- TiVO4 (#119): r²SCAN unit cell volume 133.1 Å³, number of atoms in the cell 12
- Nb2WMo (#99): LDA unit cell volume 63.94 Å³, number of formula units Z 1, volume per atom 15.99 Å³
- RhNi7 (Fm-3m): PET-OMat-S (machine-learned potential) unit cell volume (32 atoms) 361.1 Å³
- Zr8GeSi7 (#6): r²SCAN unit cell volume 284.8 Å³, number of formula units Z 1
- Te18Cl2 (#5): r2SCAN+D4 unit cell volume 1468 Å³, number of formula units Z 2
- Sr4Ir3O10 (#14): r²SCAN unit cell volume 461.7 Å³, number of formula units Z 2
- NaPb3O6 (#146): vdW-DF-cx unit cell volume (hexagonal axes, 30 atoms) 442.8 Å³
- HfNiB4 (#55): PBE unit cell volume 211.0 Å³, number of atoms in the cell 24
- Pd3Al (#221): PBEsol unit cell volume 57.19 Å³, number of atoms in the cell 4
- Pt6Zn8Ga (#148): r²SCAN unit cell volume (hexagonal axes) 723.6 Å³, number of atoms in the cell 45, volume per atom 16.08 Å³
- CaAgSbO4 (#82): vdW-DF-cx (remark: doubtful: it relaxed to a cell whose proportions differ from the given one's by over 8%) unit cell volume (Z = 2) 259.3 Å³
- Al2AsN (#8): r²SCAN unit cell volume (Z = 6) 370.3 Å³